Computed values

With DFT-r2SCAN, we obtain for ZrNiPt6 [C2/m] a cell volume of 246.7 Å³, a number of formula units Z of 2 and a volume per atom of 15.42 Å³.

Calculations on PbSb [P4/mmm] with MACE-MPA-0 (machine-learned potential) yield a cell volume (Z = 1) of 64.51 Å³ and a volume per atom of 32.26 Å³.

Calculations on Ti2NiAl [P4/mmm] with DFT-r2SCAN yield a cell volume of 58.92 Å³, a number of formula units Z of 1 and a volume per atom of 14.73 Å³.

With DFT-PBEsol, we obtain for Mg2ZrO4 [C2/m] a cell volume of 180.0 Å³ and a number of formula units Z of 2.

With DFT (LDA), we obtain for LuZrTi2P2 [I4mm] a cell volume of 194.1 Å³, a number of formula units Z of 2 and a volume per atom of 16.18 Å³.

With DFT-PBEsol, we obtain for Zr5C2As3 [R-3m] a cell volume (hexagonal axes, Z = 3) of 502.5 Å³.

With DFT-r2SCAN, we obtain for Rh4Pd [Immm] a cell volume of 139.4 Å³ and a number of atoms in the cell of 10.

Calculations on Ti2GeSi3 [C2] with DFT-PBE yield a cell volume of 176.3 Å³ and a number of formula units Z of 2.

With DFT-PBE, we obtain for cubic PTO [Pm-3m] a cell volume (5 atoms) of 62.51 Å³.

With r²SCAN+D4, we obtain for SbBr2F [Cm] a cell volume of 234.2 Å³ and a number of atoms in the cell of 8.

Calculations on Ba4SrMg [P4/mmm] with DFT-r2SCAN yield a cell volume of 346.3 Å³, a number of atoms in the cell of 6 and a volume per atom of 57.71 Å³.

Calculations on Mo3N4 [P321] with DFT-r2SCAN yield a cell volume (21 atoms) of 223.4 Å³ and a volume per atom of 10.64 Å³.

With r²SCAN+rVV10, we obtain for In4Te2S [Pnnm] a cell volume of 825.7 Å³, a number of formula units Z of 4 and a volume per atom of 29.49 Å³.

Calculations on CuGaOSe [P3m1] with DFT-PBEsol yield a cell volume of 64.49 Å³ and a number of formula units Z of 1.

With DFT-r2SCAN, we obtain for Co4MnNi3B4 [Amm2] a cell volume of 210.4 Å³ and a number of atoms in the cell of 24.

With DFT-r2SCAN, we obtain for TbOBr [P4/nmm] a cell volume of 126.9 Å³, a number of atoms in the cell of 6 and a volume per atom of 21.15 Å³.